First-principles data

Task: estimate the r²SCAN result for monoclinic Pt₃GeSi₂ (P2₁/m).
Answer: absorptive part ε_2 of the interband dielectric function averaged from 800 to 2500 nm 32